Calculated properties

compound	space group	system	method	remark	result
C16H14MnN8	P2_1/c	-	r2SCAN+rVV10	-	effective mass of electrons 6.40 m_e
IrO9P3	P-1	-	HSE06	-	calculated minimum direct band gap 4.28 eV
YPd8P2	C2/m	-	r²SCAN	-	worst-axis ρ_0λ 22.2 ×10⁻¹⁶ Ω m²
Au6ScSi2	P4/mmm	-	r²SCAN	-	volume-normalised absorption cross-section of a small spherical particle in water over 400–700 nm 17 μm²/μm³; volume-normalised absorption cross-section of a small spherical particle in water over 700–1350 nm 5.0 μm²/μm³
GaMnPd3	C2/c	-	r²SCAN	-	formation enthalpy -0.6 eV/atom
HfZr8	P6/mmm	-	r²SCAN	-	R(450 nm) 58 %; R(550 nm) 57 %; R(633 nm) 55 %; R(650 nm) 55 %
Se4TeTi	Imma	conduction-band electrons	r2SCAN with spin–orbit coupling	The undoped crystal's own electrons and holes change the coefficient by 10 μV/K or more up to 10¹⁸ per cm³ at 300 K, up to 10²⁰ at 600 K and up to 10²⁰ at 900 K, and the second set's often at heavier doping and lower temperature too. Those values, of which some even have their sign reversed, hang on the gap, and on giving electrons and holes the same relaxation time. r2SCAN usually makes a gap too narrow. HSE06 gives these bands a gap of 0.45 eV	thermoelectric power at 600 K and a carrier density of 1e+18 cm⁻³ 73 μV/K; thermoelectric power at 600 K and a carrier density of 1e+19 cm⁻³ -113 μV/K; thermoelectric power at 600 K and a carrier density of 1e+20 cm⁻³ -277 μV/K; thermoelectric power at 600 K and a carrier density of 1e+21 cm⁻³ -136 μV/K
IrO6PdSr2	C2/m	-	HSE06	-	calculated band gap 1.7 eV
CoHf4Pt3	Pm	-	HSE06	-	formation enthalpy -1.0 eV/atom
BiF5	I4/m	neutral Bi monovacancy (VBi), in the bismuth-rich limit	r2SCAN+rVV10	-	E_f (unrelaxed) 16.12 eV; change in total magnetic moment 1 μB
B6Co20V3	Fm-3m	-	r²SCAN	-	rms vibrational amplitude of vanadium along a single axis at T = 298 K 0.074 Å; rms vibrational amplitude of cobalt along a single axis at T = 298 K 0.060 Å; rms vibrational amplitude of boron along a single axis at T = 298 K 0.070 Å
BeLi2SiTe4	I-4	-	r²SCAN	-	effective mass of electrons 0.62 m_e
Al8Sc3Zr	P3m1	-	r²SCAN	-	imaginary part of the interband dielectric function at 0.5 eV 70; imaginary part of the interband dielectric function at 0.75 eV 44; imaginary part of the interband dielectric function at 1 eV 40; imaginary part of the interband dielectric function at 1.25 eV 29; imaginary part of the interband dielectric function at 1.5 eV 26; imaginary part of the interband dielectric function at 2 eV 28
CuIrMgZr	F-43m	-	r²SCAN	-	calculated band gap with SOC 0.00 eV
Fe4Ni3Pd	Pmma	-	r²SCAN	-	average volume per atom 12 A^3/atom
AlPS4	I-4	-	r²SCAN	-	frequency of the strongest Raman-active phonon 284 cm⁻¹; percentage of the total Raman spectral area in the strongest line 31; scattering efficiency of the strongest Raman-active phonon 590 ×10⁻⁹ per cm per sr; Raman efficiency (total) 1900 ×10⁻⁹ per cm per sr; isotropic average of the electronic dielectric tensor 4.74